Calculated properties

trigonal SrRuSbO$_6$ (P312), at 300 K by r2SCAN -> lattice thermal conductivity along the a axis 9.8 W m⁻¹ K⁻¹, b-direction phonon thermal conductivity k$_{ph}$ 9.8 W m⁻¹ K⁻¹, κ$_L$ along c 4.3 W m⁻¹ K⁻¹
Mg3Al2N4 (C2/c), at 300 K by r2SCAN -> phonon thermal conductivity (κ$_{ph}$) 9.2 W m⁻¹ K⁻¹, monoisotopic lattice thermal conductivity 9.3 W m⁻¹ K⁻¹, lattice contribution to the thermal conductivity with 100 nm grains 6.2 W m⁻¹ K⁻¹, lattice thermal diffusivity (D$_{lat}$) 3.5 mm²/s, isochoric heat capacity Cv 2.67 MJ/(m³ K), heat-capacity-weighted mean anharmonic linewidth relative to frequency (%) 1.9